Simulation summary

## orthorhombic Cs1 O5 P1 V1 (#19)
r2SCAN+U results
Js: 0.084 T

## Ag2HgSiTe2Se2 (C2), holes
r2SCAN + spin-orbit coupling results
remark: The undoped crystal's own electrons and holes change the coefficient by 10 μV/K or more up to 10¹⁸ per cm³ at 600 K and up to 10¹⁹ at 900 K, and the second set's often at heavier doping and lower temperature too. Those values, of which some even have their sign reversed, hang on the gap, and on giving electrons and holes the same relaxation time. r2SCAN usually makes a gap too narrow. HSE06 gives these bands a gap of 0.88 eV
peak thermoelectric power factor per relaxation time at 300 K for a thermopower magnitude of 100 μV/K or more: 14 ×10¹⁰ W/(m K² s)

## hexagonal I2 Pu1 (#186)
r2SCAN+rVV10 results
local magnetic moment on Pu: 5.42 μ_B

## tetragonal Fe3 Pd5 (#123)
r²SCAN results
cell volume per atom: 14.0 Å3/atom

## tetragonal Ga1 Hf2 Pt2 Sb1 (#122), p-type transport
r2SCAN + spin-orbit coupling results
remark: The undoped crystal's own electrons and holes change the coefficient by 10 μV/K or more up to 10¹⁸ per cm³ at 900 K, and the second set's often at heavier doping and lower temperature too. Those values hang on the gap, and on giving electrons and holes the same relaxation time. HSE06 gives these bands a gap of 1.20 eV
Seebeck coefficient α for a doping density of 1e+18/cm³ at 300 K: 538 μV K⁻¹
Seebeck coefficient α for a doping density of 1e+19/cm³ at 300 K: 341 μV K⁻¹
Seebeck coefficient α for a doping density of 1e+20/cm³ at 300 K: 158 μV K⁻¹
Seebeck coefficient α for a doping density of 1e+21/cm³ at 300 K: 44 μV K⁻¹

## orthorhombic C1 O3 S1 Zn2 (#33)
r2SCAN+rVV10 results
theoretical density: 3.93 g/cm³
energy relative to competing phases: 117 meV/atom
atomisation energy per atom: 4.56 eV per atom

## Te1 Zn1, rhenium dopant on a zinc site, 1 in 16
MACE-MPA-0 (machine-learned potential) results
ΔE_sub: 4.05 eV

## FeCoAl2 (I4/mmm)
r²SCAN results
highest magnetic moment on any atom: 1.96 μ_B
Js: 0.00 T
unsigned degree of spin polarisation at EF: 0.00 %

## huntite-type YGa3(BO3)4, p-type transport
HSE06 + spin-orbit coupling results
Seebeck coefficient α for a doping density of 1e+18/cm³ at 900 K: 814 μV K⁻¹
Seebeck coefficient α for a doping density of 1e+19/cm³ at 900 K: 616 μV K⁻¹
Seebeck coefficient α for a doping density of 1e+20/cm³ at 900 K: 418 μV K⁻¹
Seebeck coefficient α for a doping density of 1e+21/cm³ at 900 K: 217 μV K⁻¹

## monoclinic Fe1 Ni3 Pd6 (#11)
r²SCAN results
formation energy: -0.03 eV per atom

## hexagonal Ag1 Cu6 In1 (#187)
r²SCAN results
cell volume per atom: 13.4 Å3/atom

## Mn3Cm2Sb3O14 (C2/m)
r2SCAN+U results
number of electrons in occupied 3d states per Mn atom: 5.1
occupied Mn 3d band center relative to the valence band maximum: -3.16 eV
Cm 6d electron count per atom (filled states): 1.1
mean energy of filled Cm 6d states referenced to the top of the valence band: -3.92 eV
Cm 5f electron count per atom (filled states): 7.1
mean energy of filled Cm 5f states referenced to the top of the valence band: -1.36 eV

## orthorhombic Co1 Zn2 (#63)
r²SCAN results
ρλ figure of merit along the worst transport axis: 38.4 ×10⁻¹⁶ Ω m²

## tetragonal Cs2 F5 Mn1 (#123)
GGA-PBEsol results
remark: not the ground state
a-axis length: 6.285 Å
length of lattice vector c: 4.270 Å
theoretical density: 4.093 g/cm³
mean nearest-neighbour distance: 2.206 Å
experiment: a = 6.42, c = 4.229 Å (298 K, X-ray diffraction)

## tetragonal Li1 Pa1 Pd6 (#123)
Eliashberg theory (on r2SCAN's linear response, with PBEsol's spin-orbit correction) results
electronic heat capacity coefficient calculated with r2SCAN, after any correction for spin-orbit interaction: 6.25 mJ/(mol K²)
superconducting transition temperature from anisotropic Eliashberg theory in r2SCAN, including any correction for spin-orbit coupling: 0.0 K
electron-phonon coupling constant λ: 0.14
Tc (isotropic Migdal–Eliashberg): 0.0 K
r2SCAN λ⟨ω²⟩ with spin-orbit correction where applied: 39 meV²
ω_log (r2SCAN, with any SOC correction): 13.3 meV

## tetragonal ordered YGa0.5Al0.5 (#123)
GGA-PBEsol results
formation energy: -0.54 eV per atom

## triclinic O1 Ru1 Zr6 (#2)
r²SCAN results
unscreened Drude plasma frequency ħω_p: 2.46 eV
minimum unscreened plasma energy over polarizations: 2.05 eV
lowest volume plasmon energy Ep: 16.71 eV
solar energy absorption of an opaque layer: 43 %
luminous transmittance of a 10 nm thick film: 19 %
spectral width of the indefinite-permittivity range: 0.00 eV

## rhombohedral Ac1 B2 Mo1 O6 (#148)
r2SCAN+U shifted to the HSE06 gap results
E_onset (direct absorption, α = 1/μm): 4.45 eV
calculated excess of the optical onset over the energy gap: 0.71 eV
E_onset (direct absorption, α = 10/μm): 6.17 eV
direct absorption coefficient at 589 nm: 0.00 per μm
ideal solar cell efficiency η (thickness L = 0.5 μm, direct absorption): 0.0 %

## Ti2S (Pnnm)
r²SCAN results
theoretical density: 4.84 g/cm³
energy relative to competing phases: -46 meV/atom
atomisation energy per atom: 5.32 eV per atom
N(EF): 0.62 per eV per atom
experiment: density = 4.8 g/cm³

## zinc-blende BeSe (F-43m), Be vacancy
r2SCAN with HSE06 band edges results
remark: further charges may be stable
full width at half maximum of the emission band at 300 K for electron capture at charge -1: 0.34 eV

## triclinic O8 Rh1 Ru1 Sr2 (#1)
r2SCAN and HSE06 results
max. longitudinal piezo coefficient e: 1.42 C/m²
longitudinal piezoelectric d constant maximised over direction: 16.9 pC/N
max. shear d coefficient: 30.9 pC/N
abs(dh): 3.1 pC/N
highest longitudinal piezoelectric coefficient g: 94.5 mV m/N
highest electromechanical coupling constant K² (thickness mode): 7.0 %

## orthorhombic Al1 Hf2 Si2 (#71), (0 3 1) slab
r²SCAN results
γ_surf: 1.64 J/m²

## TiTaB2 (Amm2)
r²SCAN results
optical dielectric constant (real part, 633 nm): 6.4
imaginary relative permittivity (2nk) at 633 nm: 20

## tetragonal Ga2 Mn6 N1 (#123)
r²SCAN results
compression modulus: 87 GPa

## I-42d ZnSnSb2(100) on Fm-3m CsF(100)
r2SCAN+rVV10 with HSE06 band edges results
valence-band edge of ZnSnSb2 above that of CsF: 2.49 eV
conduction-band edge of ZnSnSb2 above that of CsF: -4.50 eV

## cubic Ir1 Ni1 Sc1 Ti1 (#216)
HISS+SOC results
calculated energy band gap: 0.00 eV

## monoclinic Bi1 La1 O2 S1 (#11)
r2SCAN+D4 results
electron effective mass m*: 0.87 m_e

## orthorhombic Np1 O8 Pb1 Sc2 (#65)
r²SCAN results
magnitude of the spin contribution to the neptunium magnetic moment in the presence of SOC: 0.93 μ_B

## monoclinic Al2 O6 Si1 Sr1 (#15)
HSE results
calculated lowest direct bandgap: 5.81 eV
calculated energy gap including spin-orbit interaction: 5.67 eV

## C1 Si1, manganese diffusing interstitially, 3C, q=+2, unpaired electrons: 5
HSE results
remark: this method missed its lab check
barrier to long-range migration in 3D: 2.53 eV

## monoclinic As2 Ca1 Ge2 (#12)
DFT-LDA results
cell volume per atom: 21.3 Å3/atom

## orthorhombic Ce1 Cs1 Hg1 S3 (#63)
r2SCAN+rVV10 results
effective mass of holes in the a direction: 30 m_e